Compound	Symmetry	Theory	Calculated band gap E_g [eV]
mercurous molybdate	P2/c	r2SCAN+rVV10	2.06